Simulation summary

MACE-MPA-0 (machine-learned potential) run on tetragonal ordered Mg0.5Zn0.5Te [P-4m2, tetragonal], gallium substitutional on zinc, site fraction 1/8 finished: energy of substitution = 0.7 eV
PBE run on hexagonal La5Pb3Br [P63/mcm, hexagonal] finished: density ρ = 7.88 g/cm³, decomposition energy ΔEd (compound minus competing phases) = -61 meV/atom, E_coh = 4.34 eV/atom, density of states at the Fermi energy = 0.87 per eV per atom